With DFT-r2SCAN, we obtain for dilute-limit Sb incorporation in Al (remark: it replaces Al) an enthalpy of dissolution of the solute from its elemental form of 1.33 eV, a ΔH$_{sol}$ at saturation of 1.87 eV, a volume change ΔV of 12.1 Å³ per solute atom and a binding energy E$_{b}$ of the most strongly bound adjacent solute–vacancy pair of 0.37 eV.

With r²SCAN+rVV10, we obtain for CsRbNpS$_{3}$ (No. 15) an energy above the convex hull of 96 meV/atom, a cohesive energy of 4.25 eV atom⁻¹, a crystal density of 4.31 g cm⁻³ and a formation energy per atom including spin-orbit coupling of -1.622 eV atom⁻¹.

With r²SCAN+rVV10, we obtain for orthorhombic ZnAs a net spin moment of 0.00 Bohr magnetons per atom.

With DFT-r2SCAN, we obtain for Li$_{2}$SeO$_{4}$·H$_{2}$O (No. 4) an energy above the convex hull of 2 meV/atom, a cohesive energy of 3.87 eV atom⁻¹ and a crystal density of 2.60 g cm⁻³. When it is measured, the density is 2.56 g/cm³ (298 K).

Calculations on BaCu$_{2}$Al$_{3}$ (No. 63) with DFT-r2SCAN yield a single-crystal elastic constant C44 of 68.6 GPa, a single-crystal elastic constant C55 of 58.2 GPa and a single-crystal elastic constant C66 of 47.2 GPa.

Calculations on benitoite-type BaSi$_{4}$O$_{9}$ (for T = 600 K) with DFT-r2SCAN yield a frequency ω at which the normalized cumulative κ$_{L}$ reaches 50% of 127 cm⁻¹ and a frequency ω at which the normalized cumulative κ$_{L}$ reaches 90% of 432 cm⁻¹.

With DFT-r2SCAN, we obtain for Ca$_{6}$Si$_{2}$ON (No. 225) an unscreened Drude plasma energy of 2.74 eV, a lowest bulk plasmon energy of 10.98 eV, a solar absorptance at zero transmittance of 71 %, a daylight transmission at 10 nm thickness of 62 % and an average interband dielectric loss factor ε″ over the 800–2500 nm band of 2.4.

Calculations on Al2Au4CuMg (R-3m) with DFT-r2SCAN yield a ρλ along the worst axis of 10.2 ×10⁻¹⁶ Ω m².